DFT results

Formula; Symmetry; Functional; Result
RbSc3Ta2Te2O16; P2/c; r2SCAN; "unit cell volume (Z = 2) 612.0 Å³; volume per atom 12.75 Å³"
Cs2Se; Fdd2; r2SCAN+rVV10; "volume of the conventional unit cell 1105 Å³; number of formula units Z 8; volume per atom 46.04 Å³"
ZrSe2; R-3m; rev-vdW-DF2; unit cell volume (hexagonal axes, Z = 3) 234.9 Å³
ScZrGa2; Pmmm; MACE-MPA-0 (machine-learned potential); "volume of the conventional unit cell 75.29 Å³; number of formula units Z 1"
cubic BiFeO3; Pm-3m; PET-OMat-S (machine-learned potential); "cell volume 61.05 Å³; number of atoms in the cell 5"
tetragonal Ru3Al2Si; P4/mmm; HSE12; "volume of the conventional unit cell 76.12 Å³; number of formula units Z 1"
tetragonal Co4Pd5; I4/mmm; SevenNet-0 (machine-learned potential); "volume of the unit cell (Z = 2) 248.0 Å³; volume per atom 13.78 Å³"
tetragonal ZrHfS4; P-4m2; PBE; "cell volume 123.8 Å³; number of formula units Z 1; volume per atom 20.63 Å³"
monoclinic YZrFeGe2; C2/m; r2SCAN; "cell volume 363.5 Å³; number of formula units Z 4"
rhombohedral Sc2PtHgSn2; R3m; HSE06; "volume of the conventional unit cell (hexagonal axes) 410.6 Å³; number of formula units Z 3"
orthorhombic BaGa2Te4; Fddd; r2SCAN+rVV10; cell volume (Z = 32) 7887 Å³
tetragonal NbCo4Pt3; P-4m2; r2SCAN; "unit cell volume 107.5 Å³; number of formula units Z 1"
monoclinic Dy2MgTiO6; P2_1/c; r2SCAN; cell volume V (20 atoms) 224.6 Å³
tetragonal Mn5Ga2Si; I4/mmm; r2SCAN; cell volume (Z = 2) 205.6 Å³
cubic WIrGa; F-43m; r2SCAN+D4; "unit cell volume (12 atoms) 204.2 Å³; volume per atom 17.02 Å³"
trigonal BaFe2Si2O8; P31m; r2SCAN+U; "unit cell volume (Z = 1) 201.2 Å³; volume per atom 15.48 Å³"
cubic Fe7Co; Im-3m; r2SCAN; cell volume (Z = 2) 185.0 Å³
rhombohedral NaMoSO; R3m; PET-MAD-S 1.6 (machine-learned potential); volume of the unit cell (hexagonal axes, 12 atoms) 161.7 Å³
monoclinic La2CrSi2; C2/m; r2SCAN; "conventional cell volume 472.0 Å³; number of formula units Z 4"
orthorhombic Ba2InSbSe5; Cmc2_1; HSEsol; "unit cell volume 1053 Å³; number of atoms in the cell 36; volume per atom 29.26 Å³"
triclinic Mn5Fe4O12; P-1; r2SCAN+U; cell volume V (42 atoms) 468.3 Å³
alpha-V2O5; -; r2SCAN+U; "unit-cell volume 178.8 Å³; number of formula units Z 2; volume per atom 12.77 Å³"
hexagonal Ti3GaC2; P6_3/mmc; PET-OMAD-S (machine-learned potential); "unit-cell volume 146.7 Å³; number of atoms in the cell 12"
orthorhombic WAlS4; Cmmm; HSE06; "unit cell volume (12 atoms) 227.2 Å³; volume per atom 18.93 Å³"
monoclinic BaY2Hf4Te12; C2/m; r2SCAN; "unit cell volume (38 atoms) 1382 Å³; volume per atom 36.37 Å³"
trigonal InPt2Te3; P-3m1; LDA; volume of the conventional unit cell (6 atoms) 140.0 Å³
monoclinic CaMnAl11; C2/m; r2SCAN; "cell volume V (Z = 2) 441.0 Å³; volume per atom 16.96 Å³"
orthorhombic W3MoSi8; Cmmm; PBE; "volume of the unit cell 327.6 Å³; number of atoms in the cell 24"
cubic TiAuF6; Fm-3m; PET-MAD-S 1.6 (machine-learned potential); "cell volume (32 atoms) 560.7 Å³; volume per atom 17.52 Å³"
trigonal In4Al2As3Sb3; P3m1; HISS; "conventional cell volume 351.2 Å³; number of atoms in the cell 12"
Rb4HCl3; P4/mmm; PBEsol; unit cell volume (8 atoms) 267.5 Å³
rhombohedral Fr4TlIBr4; R3m; r2SCAN; "conventional cell volume (hexagonal axes, 30 atoms) 1274 Å³; volume per atom 42.48 Å³"